Calculated properties

Formula & Space group & Method & Result \\
\hline
NiCo$_{2}$Se$_{6}$ & C2/m, monoclinic & r2SCAN+rVV10 & E above hull 58 meV/atom; cohesion energy 3.75 eV per atom; D(E$_{F}$) 0.42 per eV per atom; bare electronic specific heat coefficient γ 9.00 mJ/(mol K²); calculated density 6.34 g/cm³ \\
Y$_{3}$ZrN$_{4}$ & Cmmm, orthorhombic & DFT (r2SCAN) & E above hull 6 meV/atom; cohesion energy 6.62 eV per atom; D(E$_{F}$) 0.15 per eV per atom; bare electronic specific heat coefficient γ 2.80 mJ/(mol K²); calculated density 6.21 g/cm³ \\
AgGa$_{4}$Bi & C2/m, monoclinic & DFT (r2SCAN) & E above hull 116 meV/atom; cohesion energy 2.65 eV per atom; D(E$_{F}$) 0.29 per eV per atom; bare electronic specific heat coefficient γ 4.14 mJ/(mol K²); calculated density 7.81 g/cm³; E$_{form}$ (SOC) 0.114 eV per atom \\
SrS$_{2}$ & I4/mcm, tetragonal & DFT (r2SCAN) & vibrational entropy S$_{vib}$ at T = 50 K 9.0 J/(mol K); vibrational entropy S$_{vib}$ at T = 100 K 31.8 J/(mol K); vibrational entropy S$_{vib}$ at T = 200 K 70.2 J/(mol K); vibrational entropy S$_{vib}$ at T = 298 K 96.6 J/(mol K); vibrational entropy S$_{vib}$ at T = 600 K 146.7 J/(mol K); vibrational entropy S$_{vib}$ at T = 1000 K 184.2 J/(mol K) \\
thortveitite-type In$_{2}$Si$_{2}$O$_{7}$ & - & r2SCAN, harmonic & upper bound over lower bound of the lowest forbidden phonon frequency range (DFT-r2SCAN, 1 if there is none) 1.03; DFT-r2SCAN zero point energy 85.2 meV/atom; lattice vibrational entropy (r2SCAN, T = 298 K) 184 J/(mol K) \\
Sc2Co3Al & R-3m & PBEsol+DMFT & Sommerfeld parameter γ 18.240 mJ/(mol K²) \\
Ag$_{2}$AlBSe$_{4}$ & I-4, tetragonal & DFT (r2SCAN) & wavenumber of the lowest-lying optical phonon at the Brillouin zone centre (negative if imaginary) 24.87 1/cm; orientation-averaged linear thermal expansion coefficient α$_{L}$(300 K) 7.386 ×10⁻⁶ K⁻¹; Gruneisen gamma at 300 K 0.894; C$_{p}$ at 300 K 179.84 J/(mol K); 298.15 K entropy 280.64 J/(mol K) \\
Mg8Sb & I4/mmm & DFT (r2SCAN) & E above hull 90 meV/atom; cohesion energy 1.86 eV per atom; D(E$_{F}$) 0.40 per eV per atom; bare electronic specific heat coefficient γ 8.55 mJ/(mol K²); calculated density 2.57 g/cm³; E$_{form}$ (SOC) -0.053 eV per atom \\
In2WN4 & Imma & PET-MAD, harmonic, at constant volume, on a structure that the potential relaxed and DFT didn't & harmonic phonon heat capacity at 298 K calculated with a machine-learned potential 133.7 J/(mol K) \\
TlIn$_{2}$PaSe$_{4}$ & P2/m, monoclinic & r2SCAN+rVV10 & E above hull 104 meV/atom; cohesion energy 4.02 eV per atom; D(E$_{F}$) 0.38 per eV per atom; bare electronic specific heat coefficient γ 7.20 mJ/(mol K²); calculated density 7.07 g/cm³; E$_{form}$ (SOC) -0.840 eV per atom \\
RbLuSe$_{2}$ & R-3m, rhombohedral & r2SCAN+rVV10 & heat capacity C$_{v}$ at 50 K 46.0 J/(mol K); heat capacity C$_{v}$ at 100 K 78.8 J/(mol K); heat capacity C$_{v}$ at 200 K 93.6 J/(mol K); heat capacity C$_{v}$ at 298 K 96.8 J/(mol K); heat capacity C$_{v}$ at 600 K 99.2 J/(mol K); heat capacity C$_{v}$ at 1000 K 99.6 J/(mol K) \\
Ca$_{2}$PtZn$_{2}$ & C2/c, monoclinic & DFT (r2SCAN) & E above hull 42 meV/atom; cohesion energy 3.16 eV per atom; D(E$_{F}$) 0.40 per eV per atom; bare electronic specific heat coefficient γ 4.75 mJ/(mol K²); calculated density 6.24 g/cm³; E$_{form}$ (SOC) -0.586 eV per atom \\